Calculated properties

When Mg4 Mn1 Se1 Te4 (#82) is calculated with r2SCAN+rVV10, the total magnetic moment is 0.00 μB per formula unit.